First-principles data

orthorhombic K₂LiAlP₂ in Ibam by r2SCAN => isochoric heat capacity (50 K) 31.2 J/(mol K), isochoric heat capacity (100 K) 76.2 J/(mol K), isochoric heat capacity (200 K) 119.4 J/(mol K), isochoric heat capacity (298 K) 134.4 J/(mol K), isochoric heat capacity (600 K) 145.8 J/(mol K), isochoric heat capacity (1000 K) 148.2 J/(mol K)
tetragonal Hf₄TiZn₃ in P4/mmm by r2SCAN => energy above hull 47 meV/atom, cohesive energy 4.49 eV/atom, states at Fermi level 0.66 per eV per atom, unenhanced Sommerfeld coefficient 12.40 mJ/(mol K²), density 10.84 g/cm³, formation energy with spin-orbit coupling -0.174 eV/atom
rhombohedral La₅Y₂Ga₇O₂₁ in R3 by a learned potential, harmonic, at constant volume, on a structure that the potential relaxed and DFT didn't => harmonic heat capacity at 298 K by a learned potential 690 J/(mol K)
rhombohedral Ta₇Ir₆ in R3̄m by r2SCAN => energy above hull 60 meV/atom, cohesive energy 8.15 eV/atom, states at Fermi level 0.84 per eV per atom, unenhanced Sommerfeld coefficient 25.6 mJ/(mol K²), density 18.84 g/cm³, formation energy with spin-orbit coupling -0.599 eV/atom
triclinic Ba(O₂)F₃ in P1̄ by r2SCAN+rVV10 => vibrational entropy (50 K) 23.4 J/(mol K), vibrational entropy (100 K) 66.0 J/(mol K), vibrational entropy (200 K) 138.0 J/(mol K), vibrational entropy (298 K) 187.8 J/(mol K), vibrational entropy (600 K) 283.2 J/(mol K), vibrational entropy (1000 K) 356.4 J/(mol K)
wolframite-type MnMoO4 in P2/c by r2SCAN+U => vibrational entropy (50 K) 6.0 J/(mol K), vibrational entropy (100 K) 25.8 J/(mol K), vibrational entropy (200 K) 72.6 J/(mol K), vibrational entropy (298 K) 113.4 J/(mol K), vibrational entropy (600 K) 201.6 J/(mol K), vibrational entropy (1000 K) 274.2 J/(mol K); vs observed: MnMoO4 (monoclinic, C2/m): standard entropy = 136 J/(mol K) (298 K)
cubic VMn₂Co in Fm3̄m by r2SCAN => energy above hull 30 meV/atom, cohesive energy 4.16 eV/atom, states at Fermi level 0.71 per eV per atom, unenhanced Sommerfeld coefficient 6.72 mJ/(mol K²), density 7.31 g/cm³
cubic MgYPdRh in F4̄3m by PBEsol+DMFT => electronic heat capacity coefficient γ 4.976 mJ/(mol K²)
trigonal Y₂ZrN₃ in P3̄m1 by PET-MAD corrected by r2SCAN, by thermodynamic integration => heat of fusion by a potential corrected by DFT 308.4 kJ/mol, change of volume on melting by a potential corrected by DFT 21.8 %, melting point 3214 K
orthorhombic Sc₅Pt₆In in Immm by r2SCAN => energy above hull 4 meV/atom, cohesive energy 5.94 eV/atom, states at Fermi level 0.47 per eV per atom, unenhanced Sommerfeld coefficient 13.2 mJ/(mol K²), density 11.81 g/cm³, formation energy with spin-orbit coupling -1.186 eV/atom
orthorhombic Ba₂Au₃Zn₂ in Cmcm by r2SCAN => energy above hull 25 meV/atom, cohesive energy 3.08 eV/atom, states at Fermi level 0.51 per eV per atom, unenhanced Sommerfeld coefficient 8.33 mJ/(mol K²), density 9.22 g/cm³, formation energy with spin-orbit coupling -0.609 eV/atom
tetragonal Ti₃In in I4/mmm by r2SCAN => energy above hull 0.0 meV/atom, cohesive energy 4.31 eV/atom, states at Fermi level 0.62 per eV per atom, unenhanced Sommerfeld coefficient 5.84 mJ/(mol K²), density 5.88 g/cm³
MnTeS in P2/m by r2SCAN+rVV10 => energy above hull 139 meV/atom, cohesive energy 3.61 eV/atom, states at Fermi level 0.30 per eV per atom, unenhanced Sommerfeld coefficient 2.13 mJ/(mol K²), density 5.39 g/cm³, formation energy with spin-orbit coupling -0.597 eV/atom
orthorhombic SrNi₂Ga₃ in Cmcm by r2SCAN => energy above hull 0.0 meV/atom, cohesive energy 3.78 eV/atom, states at Fermi level 0.49 per eV per atom, unenhanced Sommerfeld coefficient 6.90 mJ/(mol K²), density 6.77 g/cm³
Zr5Ga2C3 in R-3m by r2SCAN => energy above hull 16 meV/atom, cohesive energy 6.58 eV/atom, states at Fermi level 0.26 per eV per atom, unenhanced Sommerfeld coefficient 6.2 mJ/(mol K²), density 6.46 g/cm³
orthorhombic BaNiPtAl₅ in Imm2 by r2SCAN => energy above hull 18 meV/atom, cohesive energy 4.46 eV/atom, states at Fermi level 0.28 per eV per atom, unenhanced Sommerfeld coefficient 5.20 mJ/(mol K²), density 5.69 g/cm³, formation energy with spin-orbit coupling -0.668 eV/atom
amorphous Nb78Ta15Ti7 oxide by r2SCAN+rVV10 (remark: a learned potential made the glass) => vibrational entropy at 300 K 2.35 k_B per atom, zero-point energy 71.7 meV/atom
monoclinic K₂(HF)₄(HF₂)F in P2₁/c by r2SCAN => isochoric heat capacity (50 K) 81 J/(mol K), isochoric heat capacity (100 K) 147 J/(mol K), isochoric heat capacity (200 K) 193 J/(mol K), isochoric heat capacity (298 K) 220 J/(mol K), isochoric heat capacity (600 K) 274 J/(mol K), isochoric heat capacity (1000 K) 308 J/(mol K)
trigonal Mn₄Nb₂O₉ in P3̄c1 by r2SCAN+U => vibrational entropy (50 K) 16 J/(mol K), vibrational entropy (100 K) 74 J/(mol K), vibrational entropy (200 K) 201 J/(mol K), vibrational entropy (298 K) 309 J/(mol K), vibrational entropy (600 K) 537 J/(mol K), vibrational entropy (1000 K) 722 J/(mol K)
tetragonal Ca₂Ni₄SnAs₃ in P4̄m2 by r2SCAN => energy above hull 59 meV/atom, cohesive energy 4.09 eV/atom, states at Fermi level 0.58 per eV per atom, unenhanced Sommerfeld coefficient 13.7 mJ/(mol K²), density 6.46 g/cm³, formation energy with spin-orbit coupling -0.625 eV/atom
orthorhombic GeSi₄ in Imma by PET-OMAD-S (machine-learned potential) => lowest optical phonon at the zone centre (negative if imaginary) 76.99 cm⁻¹, mean linear thermal expansion coefficient at 300 K 1.686 10⁻⁶/K, mean Grüneisen parameter at 300 K 0.252, heat capacity at constant pressure at 300 K 103.50 J/(mol K), entropy at 298.15 K 117.05 J/(mol K)
tetragonal LaMgAuSi₂ in I4̄m2 by r2SCAN => energy above hull 35 meV/atom, cohesive energy 4.34 eV/atom, states at Fermi level 0.28 per eV per atom, unenhanced Sommerfeld coefficient 3.30 mJ/(mol K²), density 6.93 g/cm³, formation energy with spin-orbit coupling -0.678 eV/atom
hexagonal Au₉Ga₂Bi in P6/mmm by r2SCAN => energy above hull 65 meV/atom, cohesive energy 3.25 eV/atom, states at Fermi level 0.25 per eV per atom, unenhanced Sommerfeld coefficient 7.2 mJ/(mol K²), density 15.85 g/cm³, formation energy with spin-orbit coupling -0.004 eV/atom
non-crystalline GaGeTe (atomic ratio Ga:Ge:Te = 30:38:32) by r2SCAN+rVV10 (remark: a learned potential made the glass) => vibrational entropy at 300 K 4.81 k_B per atom, zero-point energy 26.1 meV/atom